r2SCAN gives BiMnS2Cl (space group Pnma) (at 300 K) a median group speed of heat-carrying modes in the direction of poorest heat conduction of 1.4 km/s and a median heat-carrier lifetime in the least thermally conductive direction of 25 ps.
r2SCAN+U+rVV10 predicts that FePoBr6 (space group P-1) has an electron effective mass for density of states calculations of 2.3 m_e, an effective density of states in the conduction band at 300 K of 8.7e+19 cm⁻³, a splitting between the lowest CB and the next like-spin CB of 0.01 eV, a mh of 4.9 m_e, a valence band DOS mass of 4.3 m_e and an effective density of states for holes at T = 300 K of 2.2e+20 cm⁻³.
r2SCAN shifted to the HSE06 gap predicts that CsNaThO3 (space group P21/m) has a refractive index in the long-wavelength limit of 1.76, a high-frequency relative permittivity of 3.09, a n(589 nm) of 1.79, a long-wavelength Δn of 0.070, an optical anisotropy Δn (589 nm) of 0.074 and an Abbe number Vd of 36.
r2SCAN gives tetragonal Ca₂Ir₄AlSi₃ (space group P4̄m2) a second-order elastic constant C11 of 241 GPa, a second-order elastic constant C12 of 115 GPa, a second-order elastic constant C13 of 128 GPa, a second-order elastic constant C33 of 226 GPa, a second-order elastic constant C44 of 56.0 GPa and a second-order elastic constant C66 of 86.1 GPa.